[GFN1-xTB (tight binding)] In2Al2P3Sb [R3m]: cell volume V (hexagonal axes) = 580.2 Å³, number of formula units Z = 3, volume per atom = 24.18 Å³
[PBEsol] UO3 [P2_12_12_1]: unit-cell volume (Z = 4) = 211.0 Å³, volume per atom = 13.19 Å³
[r2SCAN+D3(BJ)-ATM] La3Pd2Ag [R-3c]: unit cell volume (hexagonal axes, Z = 6) = 1015 Å³
[r2SCAN] Cd2HgSSe2 [I-4m2]: volume of the unit cell (Z = 2) = 334.5 Å³
[PBE] Li2CeAs2 [P-3m1]: cell volume V (Z = 1) = 108.4 Å³, volume per atom = 21.68 Å³
[r2SCAN] CaLaAgS3 [Pnma]: cell volume V = 549.6 Å³, number of atoms in the cell = 24
[r2SCAN] Nb3GaN [Cmcm]: cell volume V = 290.2 Å³, number of formula units Z = 4
[Stillinger-Weber (force field)] Cd4S3Te [Amm2]: unit cell volume = 430.9 Å³, number of formula units Z = 2
[PBEsol] CdPb2Sn2Te5 [Imm2]: conventional cell volume = 623.5 Å³, number of formula units Z = 2
[r2SCAN] Heusler MnRu2Sn (remark: not the ground state): volume of the conventional unit cell = 238.6 Å³, number of atoms in the cell = 16
[HSE06] CeNF [R-3m]: unit cell volume (hexagonal axes, 18 atoms) = 255.5 Å³, volume per atom = 14.19 Å³
[r2SCAN+rVV10] Ni3Sn2Sb2 [Cm]: cell volume (Z = 2) = 250.0 Å³
[SevenNet-0 (machine-learned potential)] PdCu [R-3m]: cell volume V (hexagonal axes, Z = 3) = 82.27 Å³, volume per atom = 13.71 Å³
[LDA] P4Te3 [R-3m]: volume of the conventional unit cell (hexagonal axes) = 445.3 Å³, number of formula units Z = 3
[PBE] pyrite-type FeTe2: unit-cell volume = 255.5 Å³, number of formula units Z = 4, volume per atom = 21.29 Å³
[PBEsol] RuB [P-6m2]: cell volume V = 19.84 Å³, number of atoms in the cell = 2
[r2SCAN] InGeP [P3m1]: unit-cell volume (Z = 2) = 149.2 Å³
[r2SCAN+SOC] Ag6InSn [P-6m2]: cell volume V = 148.6 Å³, number of atoms in the cell = 8
[HSE06+D3] enargite-type Cu3SbS4: unit cell volume = 300.3 Å³, number of atoms in the cell = 16
[r2SCAN] LiAc2TcO6 [P2_1/c]: unit-cell volume (20 atoms) = 255.4 Å³
[MACE-MPA-0+D3(BJ) (machine-learned potential)] Zn4Sn2SiGeO12 [R3]: cell volume V (hexagonal axes, 60 atoms) = 618.8 Å³
[r2SCAN] BaCaSi2 [Pmc2_1]: volume of the conventional unit cell = 224.5 Å³, number of formula units Z = 2
[r2SCAN] YSnGe [Cmcm]: unit cell volume = 286.6 Å³, number of atoms in the cell = 12
[r2SCAN] HfRu2Zn [P4/mmm]: conventional cell volume = 60.24 Å³, number of atoms in the cell = 4
[optB88-vdW] Sr4SbPBr2 [I-4m2]: conventional cell volume = 547.3 Å³, number of formula units Z = 2
[PBEsol] Zr4Pt4SiGe3 [Pm]: unit-cell volume = 199.4 Å³, number of formula units Z = 1, volume per atom = 16.61 Å³
[PET-OMat-S (machine-learned potential)] Zn5S2Se2Te [R3m]: cell volume (hexagonal axes) = 575.0 Å³, number of atoms in the cell = 30, volume per atom = 19.17 Å³
[LDA] Mg2AgAu [P4/mmm]: volume of the unit cell (4 atoms) = 67.07 Å³
[MACE-MPA-0 (machine-learned potential)] ZrPt4Sn [F-43m]: volume of the conventional unit cell (24 atoms) = 427.2 Å³
[r2SCAN+rVV10] Na4Ba2SrAs4 [Immm]: cell volume (22 atoms) = 585.9 Å³
[PBEsol+D3] Sr2AuP [Fm-3m]: conventional cell volume = 399.7 Å³, number of atoms in the cell = 16
[r2SCAN] AlTaO4 [P2/c]: unit cell volume = 120.7 Å³, number of atoms in the cell = 12